Simulation summary

Within r²SCAN, V2BC (Cmcm, orthorhombic) is found to have a volume of the conventional unit cell of 145.4 Å³ and a number of formula units Z of 4.

YScNi2Ga10 (Pmmm, orthorhombic) was studied in PET-OMat-S (machine-learned potential), where its unit-cell volume (14 atoms) equals 240.0 Å³.

Within r²SCAN, Ag9InGa2 (P4/mmm) is found to have a unit cell volume (12 atoms) of 209.0 Å³ and a volume per atom of 17.42 Å³.

Pt7Sn8ReS8 (P1, triclinic) was studied in r²SCAN, where its cell volume V equals 471.4 Å³ and its number of formula units Z equals 1.

Within rVV10, MnCoSe2 (P-4m2, tetragonal) (remark: doubtful) is found to have a unit cell volume of 79.01 Å³, a number of atoms in the cell of 4 and a volume per atom of 19.75 Å³.

Fe5Co6Ge (Immm) was studied in r²SCAN, where its unit cell volume (Z = 2) equals 277.0 Å³.

CsTaW6S14 (P-6) was studied in r2SCAN+rVV10, where its unit cell volume equals 555.9 Å³ and its number of formula units Z equals 1.

Within r2SCAN+D3(BJ), C4H6N6O3 (C2/c, monoclinic) (remark: doubtful) is found to have a unit-cell volume of 712.1 Å³ and a number of atoms in the cell of 76.

La5Ga2Sb (I4/mcm, tetragonal) was studied in r²SCAN, where its cell volume V equals 989.8 Å³ and its number of formula units Z equals 4.

MgRh2P (Pnma, orthorhombic) was studied in r²SCAN, where its cell volume equals 228.2 Å³ and its number of atoms in the cell equals 16.

Within r2SCAN+rVV10, TlAlSi2Te6 (P1, triclinic) is found to have a unit cell volume (10 atoms) of 331.6 Å³ and a volume per atom of 33.16 Å³.

Ta4AuHgC2 (P-6m2, hexagonal) was studied in GGA-PBEsol, where its volume of the unit cell (8 atoms) equals 118.6 Å³.

Co7Ni5 (Pmm2, orthorhombic) was studied in GGA-PBEsol, where its cell volume (Z = 1) equals 124.8 Å³ and its volume per atom equals 10.40 Å³.

Within GGA-PBEsol, Nb (Im-3m, cubic) is found to have a cell volume V of 34.85 Å³ and a number of atoms in the cell of 2.

Ni12Ge2AlSi (I4/mmm, tetragonal) was studied in MACE-MPA-0 (machine-learned potential), where its conventional cell volume equals 359.1 Å³ and its number of formula units Z equals 2.

Cu2ZnSnSTe3 (P1) was studied in PET-OMat-S (machine-learned potential), where its unit cell volume (8 atoms) equals 215.3 Å³.

AgAlF6 (R-3, rhombohedral) was studied in HSE, where its volume of the conventional unit cell (hexagonal axes, 24 atoms) equals 303.1 Å³ and its volume per atom equals 12.63 Å³.

Within r2SCAN+rVV10, Hf3NiN (Cmcm, orthorhombic) is found to have a cell volume V of 306.6 Å³ and a number of formula units Z of 4.

Within r²SCAN, SrCuGaF6 (C2) is found to have a volume of the unit cell of 258.5 Å³, a number of atoms in the cell of 18 and a volume per atom of 14.36 Å³.

CdZnTe2 (I-42d, tetragonal) was studied in r2SCAN+rVV10, where its unit-cell volume equals 498.6 Å³, its number of atoms in the cell equals 16 and its volume per atom equals 31.16 Å³.

Within MACE-MPA-0 (machine-learned potential), anti-K2NiF4-type Sr4Sb2O is found to have a cell volume V of 433.5 Å³ and a number of formula units Z of 2.

SrPbLuSbO6 (R3, rhombohedral) was studied in r²SCAN, where its cell volume V (hexagonal axes, 30 atoms) equals 417.3 Å³.

Within HSE, Fe2AlMoO6 (R3, rhombohedral) is found to have a conventional cell volume (hexagonal axes, Z = 3) of 299.4 Å³.

Ge2N2O (Cmc21, orthorhombic) was studied in SevenNet-0 (machine-learned potential), where its unit-cell volume equals 286.0 Å³, its number of atoms in the cell equals 20 and its volume per atom equals 14.30 Å³.